Calculated properties

formula & symmetry & functional & energy relative to the composition-weighted average of GaP and GaSb in their P63mc forms [meV/atom] \\
\hline
ordered GaSb₀.₅P₀.₅ & Pmc2₁ & HSE06 & 50.87 \\